compound; symmetry; functional; remark; result
Zr3SSe3Te2; P3m1, trigonal; LDA; -; "volume of the unit cell (Z = 1) 221.3 Å³; volume per atom 24.59 Å³"
Mg28CdZn2GeO32; I4/mmm; r2SCANh; -; "volume of the unit cell (Z = 2) 1222 Å³; volume per atom 9.550 Å³"
H-phase Ti2CS; -; r2SCAN; -; volume of the unit cell (Z = 2) 99.69 Å³
In2AlAs3; Cmc21; PET-OMAD-S (machine-learned potential); -; "volume of the unit cell 630.6 Å³; number of formula units Z 4"
B5P2As2Sb; Imm2, orthorhombic; LDA; -; volume of the unit cell (Z = 2) 264.3 Å³
Zr2As; P63/mmc, hexagonal; r2SCAN; -; volume of the unit cell (6 atoms) 133.6 Å³
HfTaNbC2; C2, monoclinic; HISS; -; "volume of the unit cell 135.8 Å³; number of formula units Z 2"
KBiTi2O6; P4/mmm; PBE; -; "volume of the unit cell 121.3 Å³; number of atoms in the cell 10"
NbVMo2; P4/mmm; r2SCAN; -; volume of the unit cell (4 atoms) 62.23 Å³
Nb4C2N; I4/mmm; r2SCAN; -; volume of the unit cell (14 atoms) 173.5 Å³
stannite Cu2HgSnSe4; -; r2SCAN; -; "volume of the unit cell 394.9 Å³; number of formula units Z 2; volume per atom 24.68 Å³"
alpha-Sn2P2O7; P21/c; r2SCAN; -; "volume of the unit cell 339.7 Å³; number of formula units Z 2"
KRbLiHgF6; P4/nmm, tetragonal; r2SCAN; -; volume of the unit cell (20 atoms) 295.1 Å³
TiCo2Pt; Cmmm, orthorhombic; PBEsol; -; "volume of the unit cell 99.13 Å³; number of formula units Z 2"
BaPbSe2; P63/mmc; HSE12+SOC; -; "volume of the unit cell 260.9 Å³; number of atoms in the cell 8; volume per atom 32.61 Å³"
TiNbO4; Cmmm; PBE; -; "volume of the unit cell 136.3 Å³; number of formula units Z 2"
Ce3NbO7; Cmcm; r2SCAN+U; -; "volume of the unit cell 651.6 Å³; number of atoms in the cell 44; volume per atom 14.81 Å³"
V3W3Mo2; Immm; r2SCAN; -; "volume of the unit cell (16 atoms) 235.7 Å³; volume per atom 14.73 Å³"
4H-SiC; P63mc; PBE; -; volume of the unit cell (Z = 4) 83.96 Å³
Y2Sc5N7; R-3m, rhombohedral; PET-MAD-S 1.6 (machine-learned potential); -; "volume of the unit cell (hexagonal axes) 513.3 Å³; number of formula units Z 3"
gallium phosphide; -; PBEsol; -; "volume of the unit cell 160.8 Å³; number of formula units Z 4; volume per atom 20.10 Å³"
potassium hexaiodorhenate; Fm-3m, cubic; r2SCAN; not the ground state; "volume of the unit cell 1472 Å³; number of atoms in the cell 36; volume per atom 40.90 Å³"
ScNiAs; Pnma; r2SCANh; -; "volume of the unit cell 180.7 Å³; number of formula units Z 4"
Cs2GeCl6; Fm-3m; PBEsol; -; "volume of the unit cell 1063 Å³; number of formula units Z 4; volume per atom 29.53 Å³"